{"compound": "Nb2VRh9", "space_group": "P4/mmm", "method": "DFT (r2SCAN)", "imaginary part of the interband dielectric function at 3 eV": 30, "imaginary part of the interband dielectric function at 5 eV": 7.4}
{"compound": "Ti₂CAs", "space_group": "P6₃/mmc, no. 194", "method": "DFT (r2SCAN)", "imaginary part of the interband dielectric function at 0.5 eV": 46, "imaginary part of the interband dielectric function at 0.75 eV": 26, "imaginary part of the interband dielectric function at 1 eV": 21, "imaginary part of the interband dielectric function at 1.25 eV": 23, "imaginary part of the interband dielectric function at 1.5 eV": 22, "imaginary part of the interband dielectric function at 2 eV": 17}